TiCdCl<sub>6</sub> (R-3) by PET-OMat-S (machine-learned potential) => softest optical mode frequency at q = 0 (negative if unstable) 46.50 cm^-1
matlockite-type CaFCl, -1.2% (001) biaxial strain by DFT (PBEsol) => softest optical mode frequency at q = 0 (negative if unstable) 144.8 cm^-1
Zn<sub>2</sub>SiO<sub>4</sub> (I-42m) by DFT (PBEsol) => softest optical mode frequency at q = 0 (negative if unstable) 138.2 cm^-1, ⟨ε<sub>∞</sub>⟩ 3.288, Tr(κ<sub>L</sub>)/3 at 300 K 18.36 W/m·K, basal-plane (⊥ c) lattice thermal conductivity at T = 300 K 15.97 W/m·K, c-axis component of the lattice thermal conductivity tensor at 300 K 23.15 W/m·K, directionally averaged lattice thermal conductivity at 300 K without isotope scattering 19.18 W/m·K
PtRuGeSi (Pmc2<sub>1</sub>) by DFT (PBEsol) => softest optical mode frequency at q = 0 (negative if unstable) 85.80 cm^-1
TiSrN<sub>2</sub> (P4/nmm) by r2SCAN meta-GGA => softest optical mode frequency at q = 0 (negative if unstable) 113.2 cm^-1, Tr(κ<sub>L</sub>)/3 at 300 K 11.04 W/m·K, basal-plane (⊥ c) lattice thermal conductivity at T = 300 K 11.56 W/m·K, c-axis component of the lattice thermal conductivity tensor at 300 K 9.990 W/m·K, directionally averaged lattice thermal conductivity at 300 K without isotope scattering 11.12 W/m·K
ZnHgCd<sub>2</sub>Te<sub>4</sub> (Pmm2) by r2SCAN meta-GGA => softest optical mode frequency at q = 0 (negative if unstable) 22.83 cm^-1
ZnAgRuV (F-43m) by HSE06 hybrid DFT => softest optical mode frequency at q = 0 (negative if unstable) 136.2 cm^-1
Nb<sub>3</sub>SeO<sub>8</sub> (C2/m) by r2SCAN+D3(BJ) => softest optical mode frequency at q = 0 (negative if unstable) -395.1 cm^-1
Ga<sub>2</sub>In<sub>2</sub>AsSb<sub>3</sub> (Pmm2) by DFT (PBEsol) => softest optical mode frequency at q = 0 (negative if unstable) 37.20 cm^-1
TiZrSe<sub>2</sub>Te<sub>2</sub> (P3m1), +0.5% [11-20] uniaxial strain by rVV10 => softest optical mode frequency at q = 0 (negative if unstable) 23.96 cm^-1
Li2GaBO4 (I-4) by r2SCAN meta-GGA => softest optical mode frequency at q = 0 (negative if unstable) 262.1 cm^-1, ⟨ε<sub>∞</sub>⟩ 2.981, static refractive index n(0) averaged over directions 1.726, Δn (n<sub>e</sub> − n<sub>o</sub>) 0.043
Hg<sub>3</sub>CdBeS<sub>5</sub> (R3m) by r2SCAN meta-GGA => softest optical mode frequency at q = 0 (negative if unstable) 16.01 cm^-1
Ni2CuGa (P4/mmm), +2.25% shear strain between [110] and [001] by r2SCAN meta-GGA => softest optical mode frequency at q = 0 (negative if unstable) 158.9 cm^-1
InP2O4Br (P4/mmm) by DFT-LDA => softest optical mode frequency at q = 0 (negative if unstable) -381.9 cm^-1
Pt<sub>3</sub>Ti<sub>5</sub> (P4/mmm) by MACE-MPA-0 (machine-learned potential) (remark: doubtful: it relaxed to a cell whose proportions differ from the given one's by over 8%) => softest optical mode frequency at q = 0 (negative if unstable) 53.08 cm^-1
HfCd<sub>6</sub>O<sub>8</sub> (Fm-3m) by HISS => softest optical mode frequency at q = 0 (negative if unstable) 55.26 cm^-1